tetragonal Nb2Cr2CN (space group P4mm) was studied in PET-OMat-S (machine-learned potential), where its volume of the conventional unit cell (6 atoms) equals 69.47 Å³ and its volume per atom equals 11.58 Å³.
monoclinic HgZnGaBi2 (space group P2/m) was studied in LDA, where its unit cell volume (5 atoms) equals 129.5 Å³.
WC-type OsB was studied in r2SCAN, where its unit cell volume equals 20.62 Å³, its number of formula units Z equals 1 and its volume per atom equals 10.31 Å³.
Within LDA, orthorhombic Ti2MoNi (space group Cmmm) is found to have a volume of the unit cell (8 atoms) of 110.3 Å³.
Within HSE06, triclinic Ge3Se5O (space group P1) is found to have a conventional cell volume of 230.8 Å³ and a number of formula units Z of 1.
Within r²SCAN+U, CuMoO3F2 (space group P21/m) is found to have a volume of the conventional unit cell (Z = 2) of 177.4 Å³.
MoW3 (space group P2/m) was studied in r2SCAN, where its cell volume (4 atoms) equals 63.41 Å³.
Within MACE-MPA-0 (machine-learned potential), hexagonal close-packed Pt is found to have a unit cell volume (2 atoms) of 31.75 Å³ and a volume per atom of 15.87 Å³.
Within r²SCAN+D3(BJ), Li2WO4-IV (space group C2/c) is found to have a cell volume V of 282.4 Å³ and a number of formula units Z of 4.
monoclinic Na2YBiTe3Se (space group Pm) was studied in PBEsol, where its unit cell volume equals 240.0 Å³, its number of formula units Z equals 1 and its volume per atom equals 30.01 Å³.
Within PBEsol, tetragonal SrSnHf2O6 (space group P4/mmm) (remark: doubtful) is found to have a conventional cell volume of 139.2 Å³, a number of atoms in the cell of 10 and a volume per atom of 13.92 Å³.
Li3AgI4 (space group Pc) was studied in PBEsol, where its volume of the conventional unit cell equals 514.3 Å³ and its number of formula units Z equals 2.
orthorhombic NbWMoC3 (space group Amm2) was studied in LAK, where its unit cell volume equals 132.2 Å³ and its number of formula units Z equals 2.
trigonal Rb2ZrF6 (space group P-3m1) was studied in r2SCAN, where its volume of the conventional unit cell (9 atoms) equals 155.0 Å³.
Within HSE06, tetragonal PtZn2Al (space group P4/mmm) is found to have a volume of the unit cell (4 atoms) of 57.69 Å³.
Within PET-OMat-S (machine-learned potential), tetragonal Zn4Ag3 (space group I4/mmm) is found to have a unit cell volume of 225.0 Å³, a number of formula units Z of 2 and a volume per atom of 16.07 Å³.
Within r2SCAN, orthorhombic HfTa3Ga2 (space group Fmm2) is found to have a conventional cell volume of 415.7 Å³ and a number of atoms in the cell of 24.
Within HSE06, rhombohedral NaScO2 (space group R3m) is found to have a unit cell volume (hexagonal axes, 12 atoms) of 143.9 Å³.
RbNaSeO4 (space group P-3m1) was studied in MACE-MPA-0+D3(BJ) (machine-learned potential), where its unit cell volume (Z = 2) equals 228.5 Å³ and its volume per atom equals 16.32 Å³.
CaSn3Se4 (space group Pm-3m) was studied in LDA, where its volume of the conventional unit cell (8 atoms) equals 203.9 Å³.
Within r²SCAN+rVV10, Pb3STe2 (space group P-3m1) is found to have a unit cell volume (6 atoms) of 187.8 Å³.
Within r2SCAN, tetragonal CuHg2AlS4 (space group I-4) is found to have a unit cell volume (Z = 2) of 349.4 Å³.
Within PBE+U, CsMnTlO3 (space group Cmcm) is found to have a cell volume V of 489.8 Å³ and a number of atoms in the cell of 24.
NbRuCo2 (space group I4/mmm) was studied in PBEsol, where its unit-cell volume equals 99.97 Å³ and its number of atoms in the cell equals 8.
ScWC2 (space group R-3m) was studied in r2SCAN, where its volume of the conventional unit cell (hexagonal axes) equals 133.2 Å³, its number of formula units Z equals 3 and its volume per atom equals 11.10 Å³.
cubic LiPtIn2 (space group Fm-3m) was studied in r²SCAN+rVV10, where its unit-cell volume (16 atoms) equals 276.3 Å³.
trigonal In3GaSb4 (space group P3m1) was studied in PBEsol, where its volume of the conventional unit cell equals 264.9 Å³ and its number of atoms in the cell equals 8.
trigonal Cd2SeS (space group P3m1) was studied in HSE06, where its volume of the conventional unit cell (4 atoms) equals 109.0 Å³.
Within PBEsol, monoclinic Li4Sr3Ge2N6 (space group C2/m) is found to have a volume of the unit cell of 382.4 Å³ and a number of formula units Z of 2.
Within SevenNet-l3i5 (machine-learned potential), rhombohedral Zr3Te2S (space group R32) is found to have a volume of the unit cell (hexagonal axes) of 404.7 Å³ and a number of atoms in the cell of 18.
cubic RbAu (space group Pm-3m) was studied in PBE, where its unit cell volume (Z = 1) equals 73.80 Å³.
tetragonal La2MgO4 (space group P42/ncm) was studied in r2SCAN, where its cell volume V (28 atoms) equals 385.8 Å³.